Calculated properties

r²SCAN+rVV10 gives ScMo<sub>2</sub>S<sub>4</sub>Cl<sub>3</sub> (P312) a volume of the conventional unit cell of 439.2 Å³ and a number of formula units Z of 2.
DFT-PBEsol gives Cs<sub>2</sub>CoH<sub>4</sub> (I4/mmm) a volume of the conventional unit cell (Z = 2) of 316.3 Å³.
revPBE gives LiAl(PO4)(OH) (P-1) a volume of the conventional unit cell of 171.2 Å³ and a number of formula units Z of 2.
PET-OMAD-S+D3(BJ) (machine-learned potential) gives BBr3 (P63/m) a volume of the conventional unit cell of 220.1 Å³ and a number of atoms in the cell of 8.
DFT-r2SCAN predicts that ordered Zr<sub>3</sub>Ga<sub>0.5</sub>Al<sub>0.5</sub> (P-6m2) has a volume of the conventional unit cell (8 atoms) of 167.0 Å³.
DFT-PBEsol gives Bi<sub>3</sub>SbGe<sub>2</sub>O<sub>10</sub> (P1) a volume of the conventional unit cell (16 atoms) of 229.7 Å³.
DFT-r2SCAN predicts that TiWCrC<sub>3</sub> (P3m1) has a volume of the conventional unit cell of 59.08 Å³, a number of formula units Z of 1 and a volume per atom of 9.847 Å³.
r²SCAN+rVV10 gives AlSbO<sub>3</sub> (R3m) a volume of the conventional unit cell (hexagonal axes, 15 atoms) of 169.0 Å³.
DFT-HSE06 gives Cu2CdSiS4 (Pmn21) a volume of the conventional unit cell of 311.8 Å³ and a number of formula units Z of 2.
r²SCAN+U gives NaCrTiO4 (Pnma) a volume of the conventional unit cell of 286.4 Å³ and a number of formula units Z of 4.
MS-B86bl gives Zr<sub>6</sub>CSn (R-3) a volume of the conventional unit cell (hexagonal axes) of 502.3 Å³ and a number of formula units Z of 3.
DFT-PBEsol gives CV<sub>2</sub> (P-3m1) a volume of the conventional unit cell (Z = 1) of 31.69 Å³.
PET-OMat-S (machine-learned potential) predicts that Ba<sub>3</sub>Ga<sub>4</sub>Si<sub>2</sub> (C2/m) has a volume of the conventional unit cell (Z = 2) of 505.1 Å³.
rVV10 predicts that SnAt<sub>2</sub> (C2/m) has a volume of the conventional unit cell (12 atoms) of 526.2 Å³.
DFT-r2SCAN predicts that MgIn2Se4 (R-3m) has a volume of the conventional unit cell (hexagonal axes) of 586.5 Å³ and a number of formula units Z of 3.
DFT-PBEsol gives EuCo<sub>4</sub>P<sub>3</sub> (P4/mmm) a volume of the conventional unit cell of 105.7 Å³ and a number of atoms in the cell of 8.
r²SCAN+rVV10 predicts that Ta<sub>3</sub>Ag<sub>2</sub> (I4/mmm) has a volume of the conventional unit cell of 173.3 Å³, a number of formula units Z of 2 and a volume per atom of 17.33 Å³.
rev-vdW-DF2 gives BeTe (P-3m1) a volume of the conventional unit cell of 93.71 Å³, a number of atoms in the cell of 4 and a volume per atom of 23.43 Å³.
DFT-PBE predicts that rock-salt ScC (Fm-3m) has a volume of the conventional unit cell (8 atoms) of 102.6 Å³.
DFT-r2SCAN gives forsterite (Mg2SiO4) (Pnma) a volume of the conventional unit cell of 289.2 Å³, a number of atoms in the cell of 28 and a volume per atom of 10.33 Å³.
DFT-r2SCAN gives Ta<sub>4</sub>W<sub>3</sub>Mn (P4/mmm) a volume of the conventional unit cell (8 atoms) of 129.6 Å³.
DFT-r2SCAN predicts that Ti<sub>2</sub>CrSn<sub>4</sub> (P-1) has a volume of the conventional unit cell (Z = 8) of 1201 Å³.
DFT-r2SCAN predicts that SrHfO<sub>3</sub> (P4/mbm) has a volume of the conventional unit cell of 136.3 Å³ and a number of formula units Z of 2.
DFT-r2SCAN gives Fe<sub>3</sub>Co<sub>7</sub> (P4/mmm) a volume of the conventional unit cell (Z = 1) of 112.2 Å³.